Simulation summary

Calculations on FrNp2F8 (C2/m) with r²SCAN+U yield a calculated energy gap including spin-orbit interaction of 0.00 eV.
Calculations on CaCuAs (P63/mmc) with r2SCAN yield an rms atomic displacement of calcium per Cartesian direction at 0 K of 0.052 Å, an rms atomic displacement of copper per Cartesian direction at 0 K of 0.047 Å and an rms atomic displacement of arsenic per Cartesian direction at 0 K of 0.042 Å.
Calculations on CaMgZn (Cmcm) with r2SCAN yield a width of the energy range where the principal components of Re ε differ in sign of 0.00 eV and a ⟨ε2^inter⟩ (800–2500 nm) of 33.
Calculations on Sr5Mo2N7 (P-1) with r2SCAN yield a DOS effective mass md* of the conduction band of 2.0 mₑ, a Nc at 300 K of 6.9e+19 per cm³, a spacing of the two lowest CBs of 0.12 eV, an effective mass of a hole (m*h) of 8.7 mₑ, a density-of-states mass md* for holes of 6.4 mₑ and a valence band effective density of states Nv at 300 K of 4.1e+20 per cm³.
Calculations on La4Au2Zn3Ag3 (Fmm2) with MACE-MPA-0 (machine-learned potential) yield a mean atomic volume of 24.2 Å³/atom.
Calculations on a Ba4Sr4Ca5(101) slab (I4/m) (16.5 Å slab) with HSE06 yield a calculated band gap of 0.00 eV.
With r2SCAN, we obtain for YRu6P4 (P-6m2) an electronic density of states at the Fermi level N(EF) of 0.38 per eV per atom.
With r²SCAN+rVV10, we obtain for trimagnesium diantimonide (Mg3Sb2) (P-3m1) an average QTAIM charge of Mg of 1.57 e and an average QTAIM charge of Sb of -2.36 e.
Calculations on ZnAlSiN3 (P21) with vdW-DF-cx yield a harmonic average of the effective mass of holes over crystal directions of 1.157 mₑ.
Calculations on K2AsBr5 (C2) with r²SCAN+D3(BJ) (remark: doubtful: it includes the strain energy of another functional's geometry) yield a formation energy per atom of -1.36 eV/atom.
Calculations on Tl3ThF7 (Cmcm) with r2SCAN yield an average QTAIM charge of Tl of 0.85 e, an average QTAIM charge of Th of 3.05 e and an average QTAIM charge of F of -0.80 e.
With a photodiode's simulation (drift-diffusion, with HSE06's gap and AMSET on r²SCAN's bands), we obtain for Ca2AsI (R-3m) a photodiode 3 dB bandwidth of 1.52 GHz, an efficiency-bandwidth product of 1.52 GHz, a saturation current density J_sat of 78.7 A/cm² and a QE at 355 nm of 100 %.
With HSE06, we obtain for SrPmAgS3 (P21/m) (remark: 4f levels left out) a calculated band gap of 1.90 eV.
With r²SCAN+U, we obtain for HgCr2O4 (Fd-3m) an electric field gradient asymmetry η at the oxygen nucleus of 0.00, a size of the O NMR quadrupolar coupling CQ of 1.43 MHz and a maximum oxygen nuclear quadrupole resonance (NQR) frequency of 0.428 MHz.
With r2SCAN, we obtain for Li5Au5Ge2 (R-3m) a formation energy per atom of -0.45 eV/atom.
With r2SCAN, we obtain for the (01-18) surface of Na2HfWO6 (R-3) an E_surf of 1.27 J/m^2.
Calculations on yttrium(III) fluoride (YF3) (Pm-3m) with r2SCAN yield a frequency of the strongest IR mode of 429 1/cm, an integrated IR intensity (strongest peak) of 1139 km/mol, a total IR intensity of 1445 km/mol and a max. polar LO freq. of 568 1/cm.
Calculations on Mg7Ga5Sn (Imm2) with r2SCAN yield a real part of the relative permittivity at 633 nm of -33 and an imaginary permittivity ε″ at 633 nm of 21.
Calculations on a Ti3MoN2(100) slab (C2/m) (12.7 Å slab) with r2SCAN yield a WF of 3.32 eV.
Calculations on a V(In)-F(i) pair in bixbyite diindium trioxide (Ia-3) with HSE06 (remark: v_In–F_i(0) can rearrange into a lower defect; the host may rearrange around v_In–F_i(0); v_In–F_i can rearrange into a lower defect; v_In(+2) can rearrange into a lower defect; the host may rearrange around v_In(+2); F_i(+1) can rearrange into a lower defect; F_i can rearrange into a lower defect) yield an E_bind (Fermi level at the host's own trapped hole's level, positive = bound) of -0.15 eV.
Calculations on Pm-3m ScAl3(111) on P63/mmc BaNiO3(10-10) with r²SCAN+rVV10 (remark: this method failed a lab check: work of separation) yield a work per unit area to separate the interface into two free surfaces of 3.47 J/m^2.
Calculations on a neutral Ge-on-Si antisite (site 1 of 5) in Ge7Si5 (Pm) (24-atom cell) with HISS yield a calculated largest eigenvalue gap in the neighborhood of the Fermi level of 1.294 eV and a calculated energy separation between the highest filled and lowest empty states of 1.294 eV.
With r²SCAN+rVV10, we obtain for Si2O3Cl2 (R-3) an energy above the convex hull of 34 meV/atom, an E_coh per atom of 5.44 eV/atom and a density ρ of 2.16 g cm⁻³.
Calculations on La2MgGeO6 (R-3) with r²SCAN+U, scaled to measurement yield a Mn²⁺ emission energy (r2SCAN+U) of 1.66 eV.